Computed values

[r2SCAN] calcium iridium bismuth nitride (Ca2IrBiN) [P4/mmm]: plasma frequency ωp = 5.47 eV, Fermi velocity vF (rms) = 7.19 ×10⁵ m/s, product of resistivity and mean free path = 12.8 ×10⁻¹⁶ Ω m², smallest intraband plasma frequency = 3.61 eV, maximum plasma frequency = 7.99 eV, resistivity–mean free path product along the best axis = 6.13 ×10⁻¹⁶ Ω m²
[r2SCAN] Ti2PdPtCu2Al2 [P-4m2]: plasma frequency ωp = 2.67 eV, Fermi velocity vF (rms) = 2.94 ×10⁵ m/s, product of resistivity and mean free path = 22.1 ×10⁻¹⁶ Ω m², smallest intraband plasma frequency = 2.60 eV, maximum plasma frequency = 2.70 eV, resistivity–mean free path product along the best axis = 21.1 ×10⁻¹⁶ Ω m²